First-principles data

With HSE, we obtain for Cu2ScGdO2Te2 (P4mm, no. 99) a lowest optical phonon at the zone centre (negative if imaginary) of 42.32 cm⁻¹.